First-principles data

ZnCrTiS4 (space group Imma), at 600 K by DFT-r2SCAN → frequency ω at which the normalized cumulative κL of 100 nm grains reaches 50% 68 cm^-1, frequency ω at which the normalized cumulative κL of 100 nm grains reaches 90% 164 cm^-1
PdMgSn (space group F-43m) by DFT-PBEsol → theoretical band gap 0.00 eV
AlCrF6 (space group R-3) by r2SCAN+U and HSE06 → highest infrared-active longitudinal optical mode frequency 767 cm^-1
GdY3O6 (space group C2) by DFT-r2SCAN → root-mean-square displacement of Gd along one axis at 0 K 0.030 Å, root-mean-square displacement of Y along one axis at 0 K 0.034 Å, root-mean-square displacement of O along one axis at 0 K 0.055 Å
Pt (111)/MgTiO3 (0001) (ilmenite type) interface by r2SCAN+rVV10 (remark: this method failed a lab check: a work of adhesion's change between two substrates) → work of separation W_sep 0.92 J/m^2, metal–substrate work of adhesion Wa (not exceeding 2σ_metal) 0.92 J/m^2, angle of contact 124 deg
InZrY (space group I4mm, no. 107) by DFT-r2SCAN → (ρλ)_ab 13.56 10⁻¹⁶ Ω m², ρ × λ parallel to the c axis 31.65 10⁻¹⁶ Ω m²
Cs4GeP4Se12 (space group Pca2_1, no. 29) by DFT-r2SCAN → formation energy from the elements -0.69 eV/atom
X2-Y2SiO5 (space group C2/c), Cl on O's site, site 8f at 0.09 0.5 0.14 by r2SCAN with HSE06 band edges → (1+/1−) transition level above the valence band 4.65 eV, (1+/1−) transition level below the conduction band 1.86 eV
Ga3BAs4 (space group Cm, no. 8) by mTASK → theoretical minimum direct band gap 1.101 eV
Ag2CaSrCl6 (space group R3, no. 146) by DFT-HSE06 → theoretical direct band gap 4.07 eV, theoretical band gap with SOC 4.04 eV
SnTiGe2O8 (space group Imm2, no. 44) by DFT-r2SCAN → hole eff. mass (directional harmonic avg.) 1.505 m_e
Mo3Au/a-SiO2 stack by r2SCAN with HSE06 band edges (remark: a learned potential made the glass; doubtful) → EF − Ev at the interface 5.00 eV